Calculated properties

Compound, Symmetry, System, Method, Remark, Result
RuSn2, "I4/mcm, no. 140", "substitutional strontium on the ruthenium site, substitution level 1/8", r2SCAN, -, density of states within about 0.4 eV of the Fermi energy 0.476 states/eV per atom
Mg2TiZn6, "P6/mmm, no. 191", -, r2SCAN, -, product of resistivity and electron mean free path along the least favourable axis 16.2 ×10⁻¹⁶ Ω m²; current spin polarisation P -4 %
Rb2Li2RhO4, C2/m, -, r2SCAN, -, EFG Vzz (Rb) -8.29 ×10²¹ V/m²; ηQ(Rb) 0.16; Rb quadrupolar coupling magnitude 26.8 MHz; highest zero-field quadrupole resonance frequency of the Rb nuclei 13.4 MHz; EFG Vzz (Li) -0.23 ×10²¹ V/m²; ηQ(Li) 0.34
K2YGaBr6, "R3, no. 146", -, HSE06, -, calculated energy gap 4.06 eV
Ba3SrGe2O6, "P-3m1, no. 164", "+2% (10-10) biaxial strain, out-of-plane dimension fixed", HSE06, -, average distance from each atom to its closest neighbor 2.146 Å; shortest O–neighbor distance in the first coordination shell 1.841 Å; d_max from O to its first coordination shell 1.849 Å
V6C3N, "R3, no. 146", -, MACE-MPA-0 (machine-learned potential), -, wavenumber of the lowest-lying optical phonon at the Brillouin zone centre (negative if imaginary) 185.9 cm^-1
Cs6K2Au5Br3, "P4/mmm, no. 123", -, r²SCAN+rVV10, -, G-modulus 11 GPa; E 28 GPa
BaCu2CoSe4, Ama2, -, r2SCAN, -, G-modulus 15.3 GPa; E 41.5 GPa; lateral contraction ratio ν 0.35; crystal density 5.41 g/cm3; B 46.5 GPa; universal anisotropy factor AU 0.19
Fe4PtPd, "F-43m, no. 216", +1% uniaxial deformation along [001], PBEsol, -, magnetic moment 1.65 μB per atom
Mg3ZnO4, Cmmm, "Mg vacancy, site 2a at 0 0 0", r²SCAN with HSE06 band edges, -, "ZPL position for electron capture by a center of charge -1 3.60 eV; lattice reorganization energy λ (e⁻ capture, initial q = -1) 0.88 eV; average phonon energy ⟨ħω⟩ for electron trapping at a defect of charge -1 72 meV; Huang–Rhys factor S (lower bound, electron capture, q = -1) 12.2; classical ΔEb for nonradiative electron capture at charge -1 2.10 eV; vertical emission energy for radiative electron capture by the -1 state 2.72 eV"
Y2ScVO6, "R3, no. 146", -, r²SCAN+U, -, average spin moment per V atom including induced moments 2 μB
Ge3Te2Se, "C2/m, no. 12", mobile holes (h⁺), r²SCAN with spin–orbit coupling, "The undoped crystal's own electrons and holes change the coefficient by 10 μV/K or more up to 10¹⁸ per cm³ at 300 K, up to 10¹⁹ at 600 K and up to 10²⁰ at 900 K, and the second set's often at heavier doping and lower temperature too. Those values hang on the gap, and on giving electrons and holes the same relaxation time. r2SCAN usually makes a gap too narrow. HSE06 gives these bands a gap of 0.31 eV", Seebeck coefficient S at room temperature and doping concentration 1e+18 cm⁻³ 171 μV/K; Seebeck coefficient S at room temperature and doping concentration 1e+19 cm⁻³ 78 μV/K; Seebeck coefficient S at room temperature and doping concentration 1e+20 cm⁻³ 89 μV/K; Seebeck coefficient S at room temperature and doping concentration 1e+21 cm⁻³ 33 μV/K
NiV(BO3)2, "P-1, no. 2", at T = 300 K, r²SCAN+U, -, median MFP of heat-carrying phonons 28 nm; median velocity of the phonons responsible for heat conduction 4.3 km s⁻¹; median heat-carrier lifetime 5.9 ps
Pb5SnSe6, "P-3m1, no. 164", +2% uniaxial deformation along [0001], PBEsol, -, elastic strain energy 1.699 meV/atom; longitudinal stress in uniaxial tension (+) or compression (−) 1.002 GPa
hexagonal ZrRuAs, -, -, r2SCAN, -, G-modulus 88 GPa; E 230 GPa
witherite (BaCO3), Pnma, "S on O's site, site 4c at 0.09 0.25 0.6", r²SCAN with HSE06 band edges, further charges may be stable, luminescence band width at room temperature for capture of an electron by the defect with charge +1 0.66 eV